{"compound": "CdHgSb2S4Cl2", "space_group": "Pmn21", "method": "DFT (PBE)", "cell volume [Å³]": 497.7, "number of formula units Z": 2}
{"compound": "YScLu4Ta2O14", "space_group": "C2/m", "method": "GAM", "unit-cell volume (44 atoms) [Å³]": 577.4}
{"compound": "SrIr₂PdGa₄", "space_group": "R3̄m", "method": "r2SCAN meta-GGA", "volume of the unit cell (hexagonal axes, 24 atoms) [Å³]": 434.2}
{"compound": "HfTi2N3", "space_group": "P21/m", "method": "MACE-MPA-0 (machine-learned potential)", "unit cell volume (12 atoms) [Å³]": 124.2, "volume per atom [Å³]": 10.35}